We ran r²SCAN with HSE06 band edges on the N$_{\mathrm{S}}$ defect in platinum(II) sulfide (space group P4$_2$/mmc, No. 131) (Δμ at the growth limit of lowest defect ΔH$_f$) and found that its formation energy at the VBM for charge state +1 is 3.29 eV, its formation energy at the VBM for charge state 0 is 3.43 eV and its formation energy at the VBM for charge state -1 is 4.01 eV.
We ran r²SCAN on La$_5$O$_2$NS$_4$ (space group C2/m, No. 12) and found that its formation energy per atom is -2.81 eV per atom.
When zircon-type ScAsO4 (space group I41/amd) is calculated with a calculation of effective masses (r²SCAN on HSE06's structure, without spin-orbit coupling), the electron effective mass for density of states calculations is 0.59 m_e, the m*$_{DOS}$,h is 4.09 m_e, the average hole effective mass is 2.71 m_e, the minimum energy separation to the next conduction band for states near the CBM is 0.76 eV, the electron effective mass in the lightest direction is 0.59 m_e and the heaviest principal electron mass is 0.63 m_e.
When Zr$_5$Pb$_3$Ge (space group P6$_3$/mcm, No. 193) is calculated with r²SCAN, the total DOS at the Fermi energy calculated with SOC is 0.56 per eV per atom.
When Sc$_2$PdAu (space group P4/mmm, No. 123) is calculated with r²SCAN, the calculated E$_{gap}$ with SO coupling is 0.00 eV.
When Te vacancy in Ag2HgSnTeSe3 (space group Cm) (in the growth that favours it most) is calculated with r²SCAN+rVV10 with HSE06 band edges (remark: further charges may be stable), the formation energy with the Fermi level at midgap is 1.31 eV.
We ran r²SCAN on the (010) surface of Sm3IrO7 (space group Pm) (ending in 2 O over SmIr, 2 O, Sm2O3 and 2 O and, on the other side, ending in Sm2O3 over 2 O) and found that its average surface energy is 1.34 J/m^2 and its half the trace of the mean surface stress tensor (tensile positive) is 0.8 N/m.
When Sr$_3$CoNbO$_7$ (space group I4$_1$cd, No. 110) is calculated with r²SCAN+U, the ΔE$_{hull}$ is 32 meV/atom and the density is 5.40 g/cm³.
We ran r²SCAN+rVV10+SOC on the Sn$_{\mathrm{Se}}^{×}$ defect (next to 3 Ge and 3 Sn) in Sn$_3$Ge$_4$Se$_2$Te$_5$ (space group Cm, No. 8) (42-atom supercell, referenced to the pure elements) (remark: doubtful: it includes the strain energy of another functional's geometry) and found that its E$_{form}$ is 1.46 eV.
We ran r²SCAN+rVV10 on LaY$_2$AcSe$_4$ (space group P2/m, No. 10) and found that its daylight transmission at 10 nm thickness is 76 %, its width of the hyperbolic region is 0.00 eV and its average interband ε₂ between 800 and 2500 nm is 8.3.
We ran r²SCAN+rVV10 with HSE06 band edges on the CoAl (110)/GaAs (110) interface (remark: this method failed a lab check: a barrier's change between two metals on one substrate) and found that its Schottky barrier Φ$_n$ is 0.28 eV and its Schottky barrier Φ$_p$ is 1.02 eV. Experimentally, CoAl on GaAs has a Schottky barrier for electrons of 0.76 eV (n-type).
We ran r²SCAN with HSE06 band edges on interstitial O in MgTi2O2(PO4)2 (space group P21/c) and found that its (2+/+) double donor level below the conduction band is 4.01 eV, its (+/0) donor level above the valence band is 1.97 eV, its (+/0) donor level below the conduction band is 3.10 eV, its (0/2-) transition level above the valence band is 3.19 eV and its (0/2-) transition level below the conduction band is 1.87 eV.
We ran r²SCAN on Y$_4$GaSeS$_2$ (space group P2/m, No. 10) and found that its stiffness matrix element C$_{11}$ is 139 GPa, its stiffness matrix element C$_{12}$ is 47.3 GPa, its stiffness matrix element C$_{13}$ is 47.9 GPa, its stiffness matrix element C$_{22}$ is 126 GPa, its stiffness matrix element C$_{23}$ is 63.8 GPa and its stiffness matrix element C$_{33}$ is 129 GPa.
When Y3Zn11 (space group Immm) is calculated with r²SCAN, the superconducting pairing gap is 0.075 meV, the London penetration length is 56 nm, the coherence length ξ is 1000 nm, the γ (with electron-phonon mass enhancement) is 20 mJ/(K² mol of formula units), the Fermi-level density of states g(E$_F$) summed over spin is 0.41 per eV per atom and the Drude plasma frequency is 4.2 eV.
When Zr$_3$NbBi (space group C2/m, No. 12) is calculated with r²SCAN, the principal EFG component V$_{zz}$ at the Nb site is -5.09 ×10²¹ V/m², the quadrupole asymmetry parameter for niobium is 0.85, the modulus of the niobium nuclear quadrupole coupling e²Qq/h is 39.4 MHz, the highest Nb NQR frequency is 6.16 MHz, the principal EFG component V$_{zz}$ at the Bi site is 14.1 ×10²¹ V/m² and the quadrupole asymmetry parameter for bismuth is 0.22.
When V3Cr2C2N3 (space group R3m) is calculated with PBEsol, the magnetization M is 0.37 Bohr magnetons per atom.
When TaVGa (space group Imma, No. 74) (+1% (100) biaxial strain) is calculated with r²SCAN (remark: without LO-TO splitting), the highest phonon wavenumber at q = 0 (without LO–TO splitting) is 394 cm^-1.
When Fr$_3$HI$_2$ (space group P-3m1, No. 164) is calculated with HSE06, the average volume per atom is 53.5 Å³ per atom.
We ran r²SCAN on MgPt$_4$Pd$_4$ (space group I4/mmm, No. 139) and found that its near-Fermi-level density of states (DOS, window half-width ≈ 0.4 eV) is 0.963 states/eV per atom, its shear modulus (VRH average) is 71.82 GPa, its E$_{VRH}$ is 192.7 GPa, its elastic modulus C$_{11}$ is 293.3 GPa, its elastic modulus C$_{12}$ is 129.7 GPa and its elastic modulus C$_{13}$ is 178.8 GPa.
We ran r²SCAN on Ni$_3$PtO (space group Pm-3m, No. 221) (remark: metallic, and in good metals electrons carry most of the heat) and found that its Pugh's ductility index (B/G) is 2.27, its longitudinal sound velocity v$_L$ is 4.83 km/s, its sound velocity v$_T$ (shear mode) is 2.55 km/s, its mean acoustic wave velocity is 2.85 km/s, its characteristic Debye temperature Θ is 378 K and its minimum lattice thermal conductivity is 1.1 W/mK.
When NdMnN$_2$ (space group Pmmn, No. 59) is calculated with r²SCAN, the formation energy per atom is -1.14 eV per atom.
We ran r²SCAN on the (010) surface of Rb2TiF5 (space group Immm) (6.3 Å film) and found that its magnetization M is 0.12 Bohr magnetons per atom.
When the (11-20) face of Na2UF6 (space group No. 147) (terminated by a half-occupied layer of F, with a half-occupied layer of F and F beneath, from the bulk band edges) is calculated with HSE06, the surface EA is 3.39 eV.
When CaFeSi$_2$O$_6$ (space group C2/c, No. 15) is calculated with AM05, the spin moment at the Fe site is 3.38 Bohr magnetons.